Calculated properties

compound	space group	theory	result
orthorhombic NaZn2(SeO3)2(OH)	No. 62	r2SCAN	Vzz at the Na nucleus 0.47 ×10²¹ V/m²; sodium electric field gradient (EFG) asymmetry parameter 0.85; Na quadrupolar coupling magnitude 1.18 MHz; highest nuclear quadrupole resonance frequency of sodium 0.656 MHz; Vzz at the H nucleus 4.31 ×10²¹ V/m²; hydrogen electric field gradient (EFG) asymmetry parameter 0.02
monoclinic KVS2	No. 15	r2SCAN+rVV10	Vzz at the K nucleus 0.90 ×10²¹ V/m²; potassium electric field gradient (EFG) asymmetry parameter 0.10; K quadrupolar coupling magnitude 1.31 MHz; highest nuclear quadrupole resonance frequency of potassium 0.658 MHz